{"compound": "GaAg2BS4", "space_group": "#82", "method": "strained cells' levels (r2SCAN, without spin-orbit coupling)", "electrons' deformation potential [eV]": 6.8}
{"compound": "CuBS2", "space_group": "#122", "method": "strained cells' levels (r2SCAN, without spin-orbit coupling)", "electrons' deformation potential [eV]": 3.1}
{"compound": "cubic dimagnesium germanide", "system": "temperature: 600, bands: hse06, carriers: electrons, doping: 19", "method": "strained cells' levels (r2SCAN, without spin-orbit coupling)", "electrons' deformation potential [eV]": 2.7}